DFT results

1. AsGe4Th5 in Immm: r²SCAN unit cell volume 562.4 Å³, number of formula units Z 2
2. InMnNaS3 in R3m: r²SCAN cell volume (hexagonal axes) 380.3 Å³, number of formula units Z 3, volume per atom 21.13 Å³
3. NaLi3C4N4 in Pm: GGA-PBEsol volume of the unit cell (12 atoms) 232.7 Å³
4. CuNb2O6 in P222: r²SCAN+U cell volume V 429.1 Å³, number of formula units Z 4
5. B1 MgO: revPBE+D3(BJ) volume of the unit cell 75.37 Å³, number of formula units Z 4
6. CoCuGe2La in I-4m2: GGA-PBEsol unit-cell volume (Z = 2) 171.8 Å³
7. FeMnTi2 in P4/mmm: SevenNet-0 (machine-learned potential) volume of the conventional unit cell (4 atoms) 51.76 Å³
8. Ne in P63/mmc: PET-MAD-S 1.6+D3(BJ) (machine-learned potential) cell volume V (2 atoms) 33.61 Å³
9. Rh10VW in Imm2: SevenNet-0 (machine-learned potential) unit cell volume 341.3 Å³, number of atoms in the cell 24, volume per atom 14.22 Å³
10. Ga2InSb3 in I-4m2: MACE-MPA-0 (machine-learned potential) cell volume (12 atoms) 381.8 Å³
11. Tl4Sm3DyS8 in R-3m: r²SCAN+rVV10 cell volume (hexagonal axes, 48 atoms) 1274 Å³
12. Hg2SeTe in P3m1: Stillinger-Weber (force field) unit cell volume 123.4 Å³, number of formula units Z 1
13. Cr2Ni9Ti in P4/mmm: GGA-PBEsol unit-cell volume 130.7 Å³, number of formula units Z 1, volume per atom 10.89 Å³
14. GeNiPtSi in Pmn21: GGA-PBE cell volume (8 atoms) 117.3 Å³
15. AgGa6Sn in P-1: r²SCAN cell volume V 156.3 Å³, number of formula units Z 1
16. MnPtAgPb in F-43m: LDA unit cell volume (16 atoms) 274.3 Å³
17. N4W3Zr3 in C2: GGA-PBEsol unit cell volume (20 atoms) 249.6 Å³
18. Ir4SO3Cl4 in P3m1: LDA (remark: doubtful: it relaxed to a cell whose proportions differ from the given one's by over 8%) conventional cell volume (12 atoms) 181.1 Å³
19. CTGS (Ca3Ga3O14Si2Ta): SevenNet-0 (machine-learned potential) volume of the conventional unit cell (23 atoms) 294.4 Å³
20. Ga4SeS3 in Cm: rev-vdW-DF2 cell volume V 362.7 Å³, number of atoms in the cell 16
21. GdYN2 in P4/mmm: GGA-PBEsol volume of the unit cell (4 atoms) 58.46 Å³
22. MoAs in I41md: HSE unit cell volume 126.6 Å³, number of atoms in the cell 8
23. Pb3CdS4 in Imma: MACE-MPA-0 (machine-learned potential) unit cell volume (Z = 4) 829.7 Å³, volume per atom 25.93 Å³
24. Hf2N2Nb in R3m: GGA-PBE volume of the conventional unit cell (hexagonal axes) 201.8 Å³, number of atoms in the cell 15
25. Hg4SSe2Te in P4mm: PET-MAD-S 1.6 (machine-learned potential) volume of the conventional unit cell 197.0 Å³, number of formula units Z 1
26. STaTe in P-6m2: rVV10 conventional cell volume 141.2 Å³, number of formula units Z 2
27. Hf2OsAl3 in P63/mmc: HSE volume of the unit cell 200.2 Å³, number of atoms in the cell 12, volume per atom 16.69 Å³
28. MgZn2O3 in Cmc21: GGA-PBEsol cell volume (Z = 4) 283.5 Å³
29. CaGeHRu in P4/nmm: r²SCAN cell volume V 133.0 Å³, number of formula units Z 2, volume per atom 16.62 Å³
30. Ba3ClO10P3 in Pca21: HSEsol cell volume (68 atoms) 1105 Å³
31. Co2RhRu in P3m1: GGA-PBEsol conventional cell volume (4 atoms) 48.19 Å³
32. CuRh3Ti2 in P-3m1: r²SCAN unit cell volume 167.0 Å³, number of formula units Z 2